Crystal; Symmetry; Functional; Remark; Result
Pd12Cu6Ga; R-3, rhombohedral; r2SCAN; -; magnetic moment 0.00 μB/formula unit
HgBi2; P-3m1, trigonal; r2SCAN; -; magnetic moment 0.00 μB per formula unit
Ba3MgTaNbO9; P3m1, trigonal; r2SCAN; -; magnetic moment 0.00 μB per formula unit
YAuRu2O6; Aea2, orthorhombic; r2SCAN; -; net magnetic moment 0.00 μB/formula unit
InHfS2; P63/mmc, hexagonal; r2SCAN; the magnetic order is undecided; net magnetisation 0.00 μB per formula unit
MoCo; R-3m, rhombohedral; HSE06; not the ground state; magnetic moment 1.92 μB per formula unit
ZrRu4Ga3; R-3m, rhombohedral; r2SCAN; -; magnetic moment per formula unit 0.00 μB
LuFe4Si2; P42/mnm, tetragonal; PBEsol; the magnetic order is undecided; total magnetic moment 3.41 μB/formula unit
U3N5; C2/m; r2SCAN; the magnetic order is undecided; total spin moment per formula unit 3.00 μB
thallous oxide; R-3m, rhombohedral; HSE06+D3; -; total spin moment 0.00 μB/formula unit
CuCdAuSiTe4; I-4; HSE06+D3; -; magnetic moment per formula unit 0.00 μB
SnVPt2Se8; P2/m, monoclinic; r2SCAN; another spin order may be lower; total spin moment per formula unit 1.24 μB
terbium diselenide; P21/c, monoclinic; r2SCAN; 4f moments left out; total spin moment per formula unit 0.00 μB
Cs3MoO5; I4/mmm; r2SCAN; -; total magnetic moment 0.00 μB/formula unit
RuXeF7; P21/c, monoclinic; r²SCAN+rVV10; -; net magnetic moment 0.00 μB per formula unit
MnFe2Pt2Ni5; P4mm, tetragonal; revTPSS; another spin order may be lower; net moment per formula unit 12.66 μB